Calculated properties

lanthanum titanium fluoride (LaTiF₆) [Immm, orthorhombic] by r²SCAN+U => volume per atom 20 Å3/atom
KAuSe [Cmcm] by r²SCAN+rVV10 => elastic modulus c44 16.5 GPa, elastic modulus c55 5.5 GPa, elastic modulus c66 3.2 GPa
Ta2Si [I4/mcm] by PBEsol + SOC => λ_ep 0.26, partial λ of the lowest three phonon branches relative to λ_tot 36 %, critical temperature for superconductivity 0.00 K, anisotropic superconducting transition temperature 0.00 K, γ (with electron-phonon mass enhancement) 3.0 mJ/(K² mol of formula units), sum of the spin-up and spin-down DOS at the Fermi energy 0.34 per eV per atom
B2 ScPt by r2SCAN meta-GGA => mean E_vac for a set of vacancies 0.94 eV